Simulation summary

1. lead bromochloride (space group Pnma, no. 62): r2SCAN+rVV10 static dielectric constant ε0 45.8
2. nickeline (NiAs) (space group P63/mmc), -1.5% uniaxial strain along [0001]: GGA-PBEsol lowest zone-center optical phonon frequency (negative if imaginary) 111.8 1/cm, phonon-limited basal-plane resistivity at room temperature 16.82 μΩ·cm, phonon-limited resistivity along the c axis at room temperature 18.38 μΩ·cm, EPC constant λ 0.580, conduction-electron mean free path at room temperature 5.176 nm [experiment: unstrained NiAs (niccolite, P63/mmc): resistivity 200 μΩ cm (natural mineral sample)]
3. Bi₂Pb₂TmNa₃ (space group Fmmm, no. 69): GGA-PBE V/N 28.4 Å3/atom
4. Ga₂BaGeTe₆ (space group P1, no. 1): r²SCAN V/N 35.0 Å3/atom
5. Pb₃Ra₂ (space group Immm, no. 71): the learned potential PET-MAD, at its own relaxed structure and not DFT's MLIP-relaxed volume 41.77 Å3/atom, MLFF-predicted E_form after MLFF relaxation -0.529 eV per atom
6. PdMgF₄ (space group I4/mcm, no. 140): r²SCAN volumetric mass density 5.08 g cm⁻³, energy relative to competing phases 140 meV/atom, E_coh 4.04 eV per atom
7. ScRbS₂ (space group R-3m, no. 166): GW (G₀W₀@PBE) calculated direct band gap 4.158 eV
8. CuAu-I-type GaSb₀.₅As₀.₅: DFT-LDA V/N 25.0 Å3/atom
9. VMgO₂ (space group P-3m1, no. 164): r2SCAN+rVV10 volumetric mass density 4.68 g cm⁻³, E_coh 5.75 eV per atom
10. murashkoite (iron monophosphide), (001) biaxial strain, ε∥ = +4.5%, ε⊥ = 0: GGA-PBEsol maximum local spin moment 0.749 μB, strain energy 63.98 meV/atom, ⟨σ∥⟩ (tension positive) 18.58 GPa [experiment: unstrained FeP (Pnma): ordered moment 0.46 μB (for Fe, 4.2 K, Fe I site)]
11. CrCu₆O₈Cl (space group Fm-3m, no. 225): r²SCAN volumetric mass density 5.51 g cm⁻³, E_coh 4.20 eV per atom, electronic density of states at the Fermi level N(EF) 0.07 per eV per atom
12. ordered Sc₀.₆Ga₀.₄N (space group I4/mmm, no. 139): HSE03 calculated direct band gap 1.371 eV
13. B2 CoAl (space group Pm-3m), (110) surface, 12.0 Å film: GGA-PBEsol vacuum work function 4.95 eV
14. BiHfRb₃S₂ (space group Imm2, no. 44): r2SCAN+rVV10 volumetric mass density 4.51 g cm⁻³, E_coh 3.73 eV per atom
15. Ca2MoWO8 (space group I-4): RPBE (remark: doubtful: it includes the strain energy of another functional's geometry) excess enthalpy over a mechanical mixture of I41/a CaMoO₄ and I41/a CaWO₄ 0.132 meV/atom
16. barium nitride hydride (space group R-3m, no. 166), +1% biaxial strain parallel to (0001): r2SCAN+rVV10 calculated band gap Eg 1.24 eV